Formula  Space group  Method  Remark  Highest Γ-point phonon frequency [cm⁻¹]
ZnGaAlTe₂Se₂  P1  r²SCAN+rVV10  without LO-TO splitting  356
SrLaAl₂Si₂  P3̄m1  PET-OMAD-S (machine-learned potential)  without LO-TO splitting  417